Calculated properties

With DFT (r2SCAN), we obtain for zinc blende gallium nitride a unit cell volume (8 atoms) of 91.48 Å³ and a volume per atom of 11.44 Å³.
With r²SCAN+U, we obtain for orthorhombic Fe$_2$GeO$_5$ in Pbam a unit cell volume (32 atoms) of 399.4 Å³.
With DFT (r2SCAN), we obtain for monoclinic Na$_2$LaBiS$_4$ in P2/m a unit cell volume (Z = 1) of 197.8 Å³.
Calculations on orthorhombic YAg$_2$Sn in Pmmn with DFT (r2SCAN) yield a unit cell volume (Z = 2) of 177.0 Å³.
With PET-OMat-S (machine-learned potential), we obtain for triclinic Ga$_2$Sn$_4$BiAs in P1 a unit cell volume (Z = 2) of 524.4 Å³ and a volume per atom of 32.78 Å³.
Calculations on tetragonal zirconium nitride chloride in P4/nmm with r²SCAN+rVV10 yield a unit cell volume (Z = 2) of 100.7 Å³.
With DFT (r2SCAN), we obtain for CsCl-type HfPt a unit cell volume of 36.34 Å³ and a number of formula units Z of 1.
Calculations on orthorhombic B$_3$AlP$_3$As in Pmm2 with r²SCAN+D3(BJ)-ATM yield a unit cell volume (8 atoms) of 111.9 Å³ and a volume per atom of 13.99 Å³.